First-principles data

- Hg2Mn2SF6 (Fd-3m): r2SCAN+U mean Bader atomic volume of mercury 19.7 Å³, mean Bader atomic volume of manganese 10.1 Å³, mean Bader atomic volume of sulfur 20.8 Å³, mean Bader atomic volume of fluorine 14.4 Å³